Computed values

CaNiCuSi (P63mc, hexagonal) by PET-OMat-S (machine-learned potential) => volume of the conventional unit cell (8 atoms) 139.4 Å³
A15 Nb3Ga (Pm-3n, cubic) by SevenNet-l3i5 (machine-learned potential) => volume of the conventional unit cell (Z = 2) 140.5 Å³, volume per atom 17.56 Å³